r2SCAN+U run on Rb2MnF5 [No. 123] finished: formation energy relative to the convex hull = 0.0 meV per atom, density = 3.52 g/cm3
r2SCAN+rVV10 run on Ba2TiSe4 [No. 11], at a temperature of 300 K finished: median phonon MFP for thermal transport = 13 nm, κ-weighted median phonon speed = 1.8 km s⁻¹, median phonon lifetime (heat-carrying modes) = 6.8 ps
r2SCAN+rVV10 run on RhS2O6F2 [No. 2] finished: elastic constant C45 = 2.2 GPa, elastic constant C46 = -1.2 GPa, elastic constant C56 = 7.5 GPa
DFT (PBEsol) run on ZrNiP [No. 187] finished: θ_D from the mean sound velocity = 530.8 K
r2SCANh run on CdGa30P30S [R3], no spin finished: E_f = -0.55 eV atom⁻¹
DFT (PBEsol) run on Cs2AgRhCl6 [No. 225] finished: conduction-band effective mass = 0.41 m₀
r2SCAN+D3(BJ)-ATM run on Cs2Na2MgZnO4 [No. 5] finished: theoretical band-gap energy = 3.39 eV
TPSS run on BaTa2Se6 [P-31m] finished: theoretical band-gap energy = 0.89 eV
r2SCAN meta-GGA run on HfZrCoNi [F-43m] finished: plasma frequency ω_p = 4.33 eV, √⟨v_F²⟩ = 3.89 ×10⁵ m/s, bulk resistivity × electron mean free path = 10.7 ×10⁻¹⁶ Ω m², spin polarization P of the electric current = 7 %
r2SCAN+rVV10 run on Ba3AlSe4Cl [No. 62] finished: compression modulus = 39 GPa
r2SCAN meta-GGA run on Sc5Au2 [No. 72] finished: plasma frequency ω_p = 1.12 eV, √⟨v_F²⟩ = 1.61 ×10⁵ m/s, bulk resistivity × electron mean free path = 69.4 ×10⁻¹⁶ Ω m², minimum plasma frequency = 0.87 eV, maximum plasma energy ħω_p = 1.42 eV, ρ × λ (best axis) = 46.3 ×10⁻¹⁶ Ω m²
HSE06+D3 run on Au2(SeO3)2(SeO4) [No. 36] finished: magnetic moment = 0.00 μ_B/atom
AFQMC on cohesion (with the RPA's size correction) run on Ra2HCl2F [No. 129] finished: AFQMC cohesive energy = 4.147 eV atom⁻¹, relative correlation contribution to the cohesive energy = 24 %
r2SCAN meta-GGA run on Zr2Ni2Pd2InAl [No. 115] finished: shear modulus G = 38.2 GPa, Young's modulus E = 106 GPa, lateral contraction ratio ν = 0.39, density = 8.46 g/cm3, hydrostatic bulk modulus = 157 GPa
r2SCAN meta-GGA run on Dy4Pd3AgBi4 [No. 215] finished: density = 10.51 g/cm3, E_compound − E_competing phases = 83 meV per atom, N(E_F) = 0.29 per eV per atom
r2SCAN meta-GGA run on SrAl2Sn2 [No. 164] finished: CIELAB lightness L* = 76, CIELAB a* = 1, CIE b* = -7, C* = 7
r2SCAN with HSE06 band edges run on chalcopyrite In0.5Ga0.5P, Sn substituting for In (Sn_In) (remark: further charges may be stable) finished: unpaired-electron count n_unp at a net charge of +1 = 0.00, unpaired-electron count n_unp at a net charge of 0 = 1
r2SCAN meta-GGA run on CsIrP4O12 [No. 4] finished: occupation n_5p per Cs atom = 6.0, mean energy of the filled cesium 5p states measured from the valence band edge = -6.99 eV, occupation n_5d per Ir atom = 7.1, mean energy of the filled iridium 5d states measured from the valence band edge = -1.88 eV, occupation n_3p per P atom = 1.0, mean energy of the filled phosphorus 3p states measured from the valence band edge = -7.21 eV
r2SCAN meta-GGA run on In2TeS4 [No. 87] finished: shear modulus G = 16 GPa, Young's modulus E = 38 GPa
r2SCAN meta-GGA run on La6Cu5Au [No. 71] finished: σ_abs/V for a small spherical nanoparticle in water at λ = 400–700 nm = 23 μm²/μm³, σ_abs/V for a small spherical nanoparticle in water at λ = 700–1350 nm = 7.9 μm²/μm³
r2SCAN+U+rVV10 run on FrCoBr3 [P63/mmc] finished: hole eff. mass (ab plane) = 2.1 m₀, hole effective mass along the c axis = 2.4 m₀
r2SCAN+rVV10 run on ordered GeTe0.5Se0.5 (010) surface [No. 6], outermost layer half a plane of GeTe, subsurface GeSe finished: mean of the two principal surface stresses (tension positive) = 0.1 N/m
MACE-MPA-0 (machine-learned potential) run on Ni4Cu5Sn3 [No. 156] finished: cell volume per atom = 13.7 A^3/atom
r2SCAN meta-GGA run on CdSbP [P4122] finished: compression modulus = 42 GPa
r2SCAN+rVV10 with HSE06 band edges run on Cmc2_1 MoP2(111)/R-3m YOF(0001) interface (remark: this method failed a lab check: a barrier's change between two metals on one substrate) finished: E_c − E_F at the interface = 3.12 eV, E_F − E_v at the interface = 3.54 eV
r2SCAN with HSE06 band edges run on Ga4SiO8 [No. 12], P substituting for Si (P_Si), in the growth environment that most promotes this defect finished: ΔE_f(q = +1) with the Fermi energy at the VBM = -1.75 eV, ΔE_f(q = -1) with the Fermi energy at the VBM = 6.36 eV
PBEsol+DMFT run on TiBC [P63/mmc] finished: maximum PM-phase persistent d-shell moment = 0.166 μB, largest instantaneous d-shell moment m_inst = 1.556 μB, quasiparticle mass enhancement factor m*/m_b = 1.188
HSE06 hybrid DFT run on cubic GeTe (111) surface [No. 225], outermost layer half a plane of Ge, subsurface Te, from the bulk band edges finished: CBM depth below vacuum = 4.05 eV [experiment: GeTe (R3m): surface electron affinity = 4.2 eV (2e+20 carriers per cm³, from Al-Al2O3-GeTe junction, tunnelling)]
r2SCAN+rVV10 run on ordered K0.25Na0.75Br [No. 65] finished: potassium electric field gradient (V_zz) = 0.42 ×10²¹ V/m², asymmetry parameter of the electric field gradient at K = 0.85, absolute value of the nuclear quadrupole coupling constant of potassium = 0.613 MHz, K NQR frequency ν_NQR (highest line) = 0.341 MHz
HSE06+SOC run on GaAs1−xSbx (x = 0.75)/InAs interface (substrate: InP0.8125Sb0.1875(001)) finished: barrier height for electrons going from GaAs0.25Sb0.75 to InAs = -0.676 eV, barrier height for holes going from GaAs0.25Sb0.75 to InAs = 0.438 eV, theoretical band gap of GaAs0.25Sb0.75 = 0.551 eV, theoretical band gap of InAs = 0.313 eV
r2SCAN meta-GGA run on β-Li3PO4 [No. 31] finished: maximum longitudinal piezoelectric stress coefficient = 0.64 C/m2, longitudinal d_max = 6.1 pC/N, largest piezoelectric shear constant d = 8.2 pC/N, hydrostatic piezoelectric strain coefficient (magnitude) = 0.2 pC/N, longitudinal piezoelectric g constant maximised over direction = 108 mV m/N, max. thickness-mode k² = 5.3 %
r2SCAN+rVV10 run on P63/mmc Zr(0001) on Pm-3m Pd3Sn(111) finished: interfacial work of separation = 3.80 J m-2, minimum interfacial distance = 2.61 Å, work function difference (Zr minus Pd3Sn) = -0.35 eV